| Crystal | Space group | Functional | Result |
|---|---|---|---|
| HfRuPtZn | #216 | r²SCAN | bare Drude plasma energy 2.55 eV; lowest plasmon excitation energy 15.00 eV; Q_LSP (−ε′/ε″) at 633 nm 0.08; total solar absorptance of an opaque surface 45 %; daylight transmittance of a 10 nm film 31 %; average interband dielectric loss factor ε″ over the 800–2500 nm band 44 |
| La3Co2Si2N3 | #139 | r²SCAN | bare Drude plasma energy 2.71 eV; minimum principal-axis bare plasma energy ħω_p,min 1.81 eV; lowest plasmon excitation energy 12.59 eV; total solar absorptance of an opaque surface 65 %; daylight transmittance of a 10 nm film 43 %; hyperbolic window width 0.00 eV |
| Sr2Pd4AuSb3 | P-4m2 | r²SCAN | bare Drude plasma energy 4.37 eV; minimum principal-axis bare plasma energy ħω_p,min 3.45 eV; lowest plasmon excitation energy 12.37 eV; Q_LSP (−ε′/ε″) at 633 nm 0.42; total solar absorptance of an opaque surface 44 %; daylight transmittance of a 10 nm film 44 % |
| Fe3Pd2Pt | #65 | r²SCAN | bare Drude plasma energy 6.40 eV; minimum principal-axis bare plasma energy ħω_p,min 6.23 eV; Q_LSP (−ε′/ε″) at 633 nm 0.28; total solar absorptance of an opaque surface 36 %; daylight transmittance of a 10 nm film 19 %; hyperbolic window width 0.00 eV |
| Mg3In3Ga2 | #12 | r²SCAN | bare Drude plasma energy 7.58 eV; minimum principal-axis bare plasma energy ħω_p,min 7.04 eV; lowest plasmon excitation energy 12.00 eV; Q_LSP (−ε′/ε″) at 633 nm 2.1; total solar absorptance of an opaque surface 12 %; daylight transmittance of a 10 nm film 14 % |
| Mg2Pt9Au | #123 | r²SCAN | bare Drude plasma energy 5.01 eV; minimum principal-axis bare plasma energy ħω_p,min 4.33 eV; Q_LSP (−ε′/ε″) at 633 nm 0.74; total solar absorptance of an opaque surface 27 %; daylight transmittance of a 10 nm film 22 %; hyperbolic window width 0.00 eV |
| Ti2TaNb2B6 | #65 | r²SCAN | bare Drude plasma energy 3.67 eV; minimum principal-axis bare plasma energy ħω_p,min 3.01 eV; lowest plasmon excitation energy 22.16 eV; total solar absorptance of an opaque surface 45 %; daylight transmittance of a 10 nm film 26 %; hyperbolic window width 0.00 eV |
| VCo4Pt | #191 | r²SCAN | bare Drude plasma energy 5.06 eV; minimum principal-axis bare plasma energy ħω_p,min 4.30 eV; lowest plasmon excitation energy 13.84 eV; Q_LSP (−ε′/ε″) at 633 nm 0.01; total solar absorptance of an opaque surface 36 %; daylight transmittance of a 10 nm film 14 % |
| Th3AuC | #63 | r²SCAN | bare Drude plasma energy 3.49 eV; minimum principal-axis bare plasma energy ħω_p,min 3.15 eV; lowest plasmon excitation energy 13.52 eV; Q_LSP (−ε′/ε″) at 633 nm 0.47; total solar absorptance of an opaque surface 36 %; daylight transmittance of a 10 nm film 24 % |
| V2PtC | #166 | r²SCAN | bare Drude plasma energy 5.51 eV; minimum principal-axis bare plasma energy ħω_p,min 3.23 eV; lowest plasmon excitation energy 11.54 eV; Q_LSP (−ε′/ε″) at 633 nm 0.26; total solar absorptance of an opaque surface 36 %; daylight transmittance of a 10 nm film 20 % |
| Rh6Zn5As | Immm | r²SCAN | bare Drude plasma energy 5.20 eV; minimum principal-axis bare plasma energy ħω_p,min 4.97 eV; lowest plasmon excitation energy 19.09 eV; total solar absorptance of an opaque surface 43 %; daylight transmittance of a 10 nm film 23 %; hyperbolic window width 0.00 eV |
| SrPtIn4 | #63 | r²SCAN | bare Drude plasma energy 4.83 eV; minimum principal-axis bare plasma energy ħω_p,min 3.92 eV; lowest plasmon excitation energy 11.42 eV; Q_LSP (−ε′/ε″) at 633 nm 0.63; total solar absorptance of an opaque surface 31 %; daylight transmittance of a 10 nm film 24 % |